DFT-r2SCAN predicts that Hf3Ta2WN6 (No. 156) has a N(E) within ~0.4 eV of EF of 0.310 states/eV per atom. DFT-r2SCAN predicts that FeGa6Sn2 (No. 38) has a calculated band gap of 0.00 eV. DFT-r2SCAN gives Au2CuSi (No. 44) a cell volume per atom of 16.6 A^3/atom. rVV10 predicts that NbF4 (No. 139) has a bulk modulus K of 49 GPa. DFT-r2SCAN predicts that a (110)-oriented surface of FeRh3Al4 (No. 229) has a surface energy of 2.06 J/m2. r2SCAN + SOC gives CaY2Se4 (No. 10) a spin-orbit split-off energy of 0.40 eV, a spin-splitting energy ΔE (VB) of 0.00 meV, a spin-splitting parameter α of the valence band of 0.00 eV Å, a conduction-electron spin splitting of 0.00 meV and a conduction-band spin-splitting constant α of 0.00 eV Å. r2SCAN+U gives Mg2VO3 (P-3m1) a magnetic moment of 0.00 μB/atom. HSE06 + SOC gives electrons in Al2MoO6 (P42/mnm) a S at carrier concentration 1e+18 cm⁻³ and T = 900 K of -668 uV/K, a S at carrier concentration 1e+19 cm⁻³ and T = 900 K of -470 uV/K, a S at carrier concentration 1e+20 cm⁻³ and T = 900 K of -276 uV/K and a S at carrier concentration 1e+21 cm⁻³ and T = 900 K of -112 uV/K.